Calculated properties

- CuSO4 (Pnma): DFT (r2SCAN) magnetic moment 0.00 μB/formula unit
- CuZrF6 (P-1): hybrid DFT (HSE06) (remark: other calculations of this phase find no net moment) magnetic moment 1.00 μB/formula unit
- Ca4Fe9O17 (C2): DFT (r2SCAN) (remark: the magnetic order is undecided) magnetic moment 14.00 μB/formula unit
- CuMnVO4 (Cmcm): r2SCAN+U magnetic moment 0.00 μB/formula unit
- LuTiSn (I4/mmm): DFT (r2SCAN) magnetic moment 1.8 μB/formula unit
- La4InGe (C2/c): DFT (r2SCAN) magnetic moment 0.00 μB/formula unit
- Zr4Co7Ga (R-3m): DFT (r2SCAN) (remark: the magnetic order is undecided) magnetic moment 0.00 μB/formula unit
- Sc3Co2Sn3 (Cmcm): DFT (r2SCAN) magnetic moment 0.00 μB/formula unit